Simulation summary

Sc4GeC2S [P-6m2] by r2SCAN → incompressibility 119 GPa
CdSb₂O₆ [P3̄1m, trigonal] by r2SCAN → strongest infrared line wavenumber 525 cm^-1, band strength A of the most intense IR absorption 2792 km/mol, total infrared intensity 5580 km/mol, highest polar LO phonon frequency 698 cm^-1
CsIn(HPO₄)₂ [P1̄, triclinic] by r2SCAN → distance between the nearest hydrogen and oxygen atoms 0.99 Å, distance between the nearest phosphorus and oxygen atoms 1.50 Å, distance between the nearest indium and oxygen atoms 2.10 Å, distance between the nearest cesium and oxygen atoms 2.98 Å
Ca₂ZnMoO₆ [P2₁/c, monoclinic], at T = 600 K by r2SCAN → median free path of the heat carriers 6.5 nm, median speed of heat-carrying phonons 3.2 km/s, median phonon scattering time for heat-carrying modes 1.7 ps
ZrTiO4 [P2/c], F on O's site, site 4g at 0.24 0.08 0.59, in the growth that favours it most by r²SCAN with HSE06 band edges (remark: further charges may be stable) → ΔH_f (E_F = E_VBM + E_g/2) -1.21 eV
Sc₄GeN₂S [P6̄m2, hexagonal] by r2SCAN → plasma energy 3.50 eV, v_F,rms 4.89 ×10⁵ m/s, product of resistivity and mean free path 20.2 ×10⁻¹⁶ Ω m², plasma frequency along the direction where it is lowest 0.75 eV, highest plasma frequency ω_p in any direction 4.25 eV, ρλ product along the best axis 13.7 ×10⁻¹⁶ Ω m²
Li₂MnP₂O₇ [P2₁/c, monoclinic] by r²SCAN+U and HSE06 → ε_s 7.0
CuAgZnGa [F4̄3m, cubic] by r2SCAN → mean Bader atomic volume of copper 13.6 Å3, mean Bader atomic volume of silver 17.1 Å3, mean Bader atomic volume of zinc 12.7 Å3, mean Bader atomic volume of gallium 14.5 Å3
CaNb₂O₆ [Pbam, orthorhombic] by r2SCAN → shear modulus 60.3 GPa, Young's modulus of elasticity 156 GPa, Poisson's ratio (μ) 0.29, ρ 4.54 g/cm³, B 115 GPa, universal anisotropy 0.78 [experiment: CaNb2O6 (Pbcn): density = 4.72 g/cm³]
ordered ZrSe₀.₅S₁.₅ [C2/m, monoclinic], Ni on the Zr site, Wyckoff position 4i (0.25, 0, 0.12), at the chemical potential limit that most favours the defect by r²SCAN+rVV10 with HSE06 band edges (remark: further charges may be stable) → ΔH_f (E_F = E_VBM + E_g/2) 1.78 eV
melt-quenched amorphous Ta₂₁.₄Zr₈.₃O₇₀.₂ by r²SCAN with HSE06's shift (remark: a learned potential made the glass) → computed optical band gap E_g from the Tauc plot 4.725 eV, optical constant n at 633 nm 2.149
Ga₃Bi [Pm3̄m, cubic] by r2SCAN → 4s orbital population per Ga atom (occupied states) 1.5, normalized first moment of the occupied Ga 4s projected density of states about E_F -4.83 eV, 4p orbital population per Ga atom (occupied states) 1.6, normalized first moment of the occupied Ga 4p projected density of states about E_F -3.97 eV, 6s orbital population per Bi atom (occupied states) 1.7, normalized first moment of the occupied Bi 6s projected density of states about E_F -10.51 eV
Al₂ZnGeN₄ [I4̄, tetragonal] by r²SCAN+D3(BJ)-ATM → computed min. direct gap 3.275 eV
CrTiO4 [Pna21] by r²SCAN+U → heat of formation -2.63 eV/atom
Cu₂Au₆Al [Fmmm, orthorhombic] by r2SCAN → unsigned quadrupole coupling constant (QCC) of Al 1.84 MHz, position of the highest-frequency peak in the aluminum NQR spectrum 0.550 MHz
Ni₃RhIr [P1̄, triclinic] by r2SCAN → Rh magnetic moment 0.65 Bohr magnetons, Ir magnetic moment 0.56 Bohr magnetons
CaLiBi [I4/mmm] by HSE06 → computed band gap 0.00 eV
CaMg2H6 [P4/mmm], on the lattice of SrMg2H6 by PET-OMAD-S (machine-learned potential) → lowest zone-center optical phonon frequency (negative if imaginary) 113.4 cm^-1
Li₂CdI₄ [P4̄2m, tetragonal], (001) in-plane biaxial strain of +2.4% by SevenNet-0 (machine-learned potential) → cell volume per atom 39.4 Å³/atom
(001) Ca₂PO₃N surface [Pnma, orthorhombic], terminated by Ca over 2 O, from the bulk band edges by r2SCAN → surface EA -0.79 eV
Cu₂Al [I4/mmm, tetragonal], in the unit cell of Au₂Al by HSE06 → lowest zone-center optical phonon frequency (negative if imaginary) 89.50 cm^-1
SrCaPt₂Ga₄ [Amm2, orthorhombic] by r2SCAN → unscreened plasma energy of the conduction electrons 4.52 eV, smallest principal Drude plasma energy ħω_p 3.67 eV, ħω of the lowest plasmon 13.19 eV, plasmonic figure of merit −ε′/ε″ at 633 nm 0.35, opaque-surface solar absorptance α_sol 40 %, VLT (10 nm film) 32 %
NaPb12MoS14 [R-3] by r²SCAN+rVV10 → cell volume per atom 25.4 Å³/atom
AgMg₃Zn₂ [Amm2, orthorhombic] by PET-OMat-S (machine-learned potential) → lowest zone-center optical phonon frequency (negative if imaginary) 68.88 cm^-1